Computed values

* cubic Mo2WZr in Fm-3m: DFT (LDA) cell volume V 257.2 Å³, number of atoms in the cell 16
* alpha-GeTe in R3m: DFT-PBEsol cell volume V (hexagonal axes, Z = 3) 156.5 Å³
* tetragonal HfSc3H8 in I4/mmm: DFT-r2SCAN unit cell volume (24 atoms) 212.6 Å³, volume per atom 8.860 Å³
* tetragonal TlRb2Cl5 in I4mm: TM unit cell volume 524.6 Å³, number of formula units Z 2
* rhombohedral Re2CoBa4O12 in R-3m: DFT-r2SCAN volume of the unit cell (hexagonal axes) 782.6 Å³, number of formula units Z 3, volume per atom 13.73 Å³
* tetragonal Ir2YP in I41/amd: DFT-r2SCAN volume of the unit cell 552.0 Å³, number of atoms in the cell 32, volume per atom 17.25 Å³
* Al3BSb4 in Amm2: DFT-PBEsol unit-cell volume 419.1 Å³, number of atoms in the cell 16
* trigonal As in P-3m1: HSE06+D3(BJ) volume of the unit cell (2 atoms) 44.93 Å³
* CoPd3Ni2 in Amm2: EAM (force field) cell volume V 158.8 Å³, number of atoms in the cell 12, volume per atom 13.23 Å³
* trigonal GeSb4Se7 in P-3m1: vdW-DF-cx unit-cell volume (Z = 1) 308.5 Å³
* orthorhombic Pt5Ba2Ge3 in Ibam: DFT-r2SCAN unit cell volume 839.2 Å³, number of atoms in the cell 40
* Sn2GePb in I212121: DFT-PBEsol conventional cell volume (16 atoms) 528.0 Å³
* Cd3HgO4 in Pmn21: r²SCAN+D3(BJ)-ATM cell volume 262.7 Å³, number of atoms in the cell 16
* orthorhombic ordered Cs0.25Rb0.25Li0.5Br0.5Cl0.5 in Amm2: DFT-r2SCAN unit cell volume (16 atoms) 494.2 Å³, volume per atom 30.89 Å³
* monoclinic FeTaAs4 in Cm: DFT-PBE unit cell volume 204.0 Å³, number of formula units Z 2
* monoclinic Na3AsF6 in P21/c: DFT-r2SCAN cell volume (Z = 2) 262.4 Å³
* CrIr7 in Fm-3m: MS-PBEl unit cell volume 440.4 Å³, number of atoms in the cell 32, volume per atom 13.76 Å³
* tetragonal Mg2STe in I-42d: DFT-PBEsol volume of the conventional unit cell 437.8 Å³, number of formula units Z 4
* orthorhombic Nb3MnO6 in Immm: DFT-PBE cell volume 477.6 Å³, number of formula units Z 4
* tetragonal MoV4C4 in I4/m: SCAN+rVV10 unit cell volume 178.2 Å³, number of atoms in the cell 18
* tetragonal IrCa2H5 in I4mm: DFT-PBEsol conventional cell volume 183.2 Å³, number of atoms in the cell 16
* tetragonal HfSiO4 in P-4m2: DFT-PBEsol volume of the unit cell 59.12 Å³, number of atoms in the cell 6
* tetragonal ZnMg3O4 in I-42m: PET-MAD-S 1.6 (machine-learned potential) unit cell volume 189.2 Å³, number of formula units Z 2, volume per atom 11.83 Å³
* trigonal AcH2I in P-3m1: r²SCAN+rVV10 unit-cell volume 183.8 Å³, number of formula units Z 2, volume per atom 22.97 Å³
* rhombohedral SnTlCl3 in R-3: r²SCAN+rVV10 unit cell volume (hexagonal axes) 938.1 Å³, number of formula units Z 6
* orthorhombic HgNi2Ca in Pmma: DFT-r2SCAN conventional cell volume (8 atoms) 140.5 Å³, volume per atom 17.56 Å³
* monoclinic GaIrFe in C2/m: r²SCAN+rVV10 unit cell volume (12 atoms) 160.3 Å³
* T-CuO: r²SCAN+U+rVV10 volume of the conventional unit cell (4 atoms) 39.68 Å³, volume per atom 9.920 Å³
* monoclinic TbPmRb2O4 in P2/m: DFT-r2SCAN volume of the unit cell (Z = 1) 143.2 Å³, volume per atom 17.90 Å³
* orthorhombic In2BN3 in Cmc21: PET-OMat-S+D3(BJ) (machine-learned potential) unit cell volume 274.5 Å³, number of formula units Z 4
* monoclinic InCdAgSe3 in Cm: r²SCAN+rVV10 unit cell volume 334.8 Å³, number of formula units Z 2
* CdAs2 in I4122: DFT-PBEsol unit cell volume (Z = 4) 294.9 Å³